Calculated properties

r2SCAN+rVV10 gives KLiIrBr6 (P-31c) an E_above_hull of 73 meV/atom, a cohesive energy of 3.06 eV/atom, a DOS at E_F of 0.37 per eV per atom, a band value of the electronic specific heat coefficient of 7.74 mJ/(mol K²), a ρ of 4.41 g/cm^3 and a formation energy with SOC of -0.958 eV/atom.